Computed values

Q: What does HSE06+D3 give for SnGeSSe3 (space group P21/m) (+4.5% biaxial strain in the (100) plane, other dimensions held)?
A: The average distance from each atom to its closest neighbor is 2.572 Å, the min. Ge–1NN distance is 2.456 Å and the maximum first-shell Ge–neighbour separation r_max is 2.616 Å.

Task: estimate the DFT (PBEsol) result for InAsSTe2 (space group No. 44) (with the lattice vectors of InSbSTe2).
Answer: average distance from each atom to its closest neighbor 2.813 Å and avg. NN distance at the As site (6 neighbors) 2.901 Å

Q: What does r2SCAN meta-GGA give for MnRuAs2P2 (space group No. 10) (periodic 1/1 multilayer)?
A: The average distance from each atom to its closest neighbor is 2.348 Å, the lattice parameter β (conventional cell) is 91.12 degrees and the mean P–neighbor distance (4 nearest neighbors) is 2.372 Å.

Q: What does DFT (PBEsol) give for SrCr2O5 (space group P21/m) (on the lattice of SrV2O5)?
A: The average distance from each atom to its closest neighbor is 1.851 Å and the average first-shell bond length around the Cr site is 1.669 Å.

Task: estimate the HSE06 hybrid DFT result for K2NiF4-type Ca2SiO4 (space group I4/mmm) (+1.5% shear strain between [001] and [100]).
Answer: average distance from each atom to its closest neighbor 1.941 Å, min. Si–1NN distance 1.783 Å and maximum first-shell Si–neighbour separation r_max 1.801 Å

Q: What does DFT (PBEsol) give for monoclinic NiWO4 (↑↑↓↓ spin order)?
A: The average distance from each atom to its closest neighbor is 1.878 Å.

Task: estimate the r2SCAN meta-GGA result for ordered AlP0.5As0.5(11-20) surface (space group No. 166) (film 5.4 angstroms in thickness).
Answer: average distance from each atom to its closest neighbor 2.454 Å, z_max − z_min of the slab's atomic positions 4.488 Å and closest atom–atom distance 2.339 Å

Q: What does r2SCAN meta-GGA give for the (001) surface of Pt7Ag5 (space group C2/m) (6.9 Å film)?
A: The average distance from each atom to its closest neighbor is 2.789 Å, the z_max − z_min of the slab's atomic positions is 5.086 Å and the closest atom–atom distance is 2.779 Å.

Q: What does DFT (PBEsol) give for a slab cut parallel to the (100) plane of YbAu2Si2 (approx. thickness 11 Å, Pt instead of the outermost Au)?
A: The average distance from each atom to its closest neighbor is 2.541 Å, the out-of-plane distance between the outermost atoms is 8.879 Å and the distance from a substituted site to the nearest host atom in the film is 2.400 Å.

Task: estimate the r2SCAN meta-GGA result for Ti2W2C3(010) surface (space group No. 12) (film 7.6 angstroms in thickness).
Answer: average distance from each atom to its closest neighbor 2.036 Å, z_max − z_min of the slab's atomic positions 6.275 Å and closest atom–atom distance 1.977 Å

Q: What does r2SCAN meta-GGA give for Sc4GaN5 (space group I-4m2) (on the lattice of In4GaN5)?
A: The average distance from each atom to its closest neighbor is 2.114 Å and the avg. NN distance at the Sc site (4 neighbors) is 2.143 Å.

Q: What does HSE06 hybrid DFT give for baddeleyite-type HfO2(100) surface (film 10.0 angstroms in thickness)?
A: The average distance from each atom to its closest neighbor is 2.029 Å, the z_max − z_min of the slab's atomic positions is 9.262 Å and the closest atom–atom distance is 1.948 Å.

Task: estimate the DFT (PBEsol) result for GdGaO3 (space group No. 221) (with the lattice vectors of LaGaO3).
Answer: average distance from each atom to its closest neighbor 2.093 Å and avg. NN distance at the Gd site (12 neighbors) 2.734 Å

Task: estimate the r2SCAN meta-GGA result for CdZn4S4Se (space group Imm2) (on the lattice of MgZn4S4Se).
Answer: average distance from each atom to its closest neighbor 2.356 Å and avg. NN distance at the Cd site (4 neighbors) 2.505 Å

Task: estimate the r2SCAN meta-GGA result for Pb4Sn3S7 (space group Imm2) (-4.5% uniaxial strain along [100], other dimensions held).
Answer: average distance from each atom to its closest neighbor 2.862 Å, min. Pb–1NN distance 2.892 Å and maximum first-shell Pb–neighbour separation r_max 2.957 Å

Q: What does r2SCAN meta-GGA give for Sr2Bi3(001) surface (space group No. 52) (film 13.1 angstroms in thickness)?
A: The average distance from each atom to its closest neighbor is 3.205 Å, the z_max − z_min of the slab's atomic positions is 12.42 Å and the closest atom–atom distance is 2.945 Å.